First-principles data

According to r2SCAN+rVV10, triclinic Hg₂CaCl₆ (P-1, triclinic) has a unit-cell volume of 245.2 Å³ and a number of atoms in the cell of 9.
At the EAM (force field) level, trigonal CuNiCo (P3m1, trigonal) shows a unit cell volume (3 atoms) of 33.78 Å³.
According to PET-OMat-S (machine-learned potential), gamma-Nb4N3 (I4/mmm) has a unit cell volume (14 atoms) of 170.9 Å³.
According to r2SCAN+D4, triclinic AuAsF₈ (P-1, triclinic) has a conventional cell volume of 304.4 Å³, a number of formula units Z of 2 and a volume per atom of 15.22 Å³.
At the r2SCAN+rVV10 level, orthorhombic BiSbS₃ (Pnma, orthorhombic) shows a unit cell volume (Z = 4) of 500.2 Å³.
According to PET-OMat-S (machine-learned potential), monoclinic URbO₃Cl (P2₁/m, monoclinic) has a unit cell volume (Z = 2) of 266.4 Å³.
At the DFT (PBEsol) level, orthorhombic CuK₃O₂ (Ibam, orthorhombic) shows a unit cell volume (Z = 4) of 470.1 Å³.
At the DFT (PBEsol) level, tetragonal CdPd₆Pt (P4/mmm, tetragonal) shows a cell volume (Z = 1) of 120.4 Å³.
According to r2SCANh, orthorhombic La₃SbO₇ (Cmcm, orthorhombic) has a volume of the unit cell (Z = 4) of 657.4 Å³.
At the DFT (PBEsol) level, Sr2HfZrO6 (P4/mmm) shows a volume of the unit cell (10 atoms) of 139.8 Å³.
At the r2SCAN meta-GGA level, Y4Cu3Al5 (C2/m) shows a conventional cell volume (24 atoms) of 451.2 Å³.
At the r2SCAN meta-GGA level, orthorhombic Ti₉Ge (Cmcm, orthorhombic) shows a conventional cell volume of 679.6 Å³ and a number of formula units Z of 4.
At the r2SCAN meta-GGA level, cubic In₅MgO₈ (F-43m, cubic) shows a unit cell volume of 760.5 Å³, a number of formula units Z of 4 and a volume per atom of 13.58 Å³.
According to DFT (PBEsol), orthorhombic AlAgZr (Amm2, orthorhombic) (remark: doubtful: it relaxed to a cell whose proportions differ from the given one's by over 8%) has a cell volume of 109.0 Å³ and a number of atoms in the cell of 6.
At the MACE-MPA-0 (machine-learned potential) level, cubic antiperovskite Ca₃GeO shows a volume of the conventional unit cell (Z = 1) of 109.3 Å³.
According to PET-MAD-S 1.6 (machine-learned potential), tetragonal PbCdCs₂Br₆ (P4/mmm, tetragonal) has a unit-cell volume (Z = 1) of 380.9 Å³.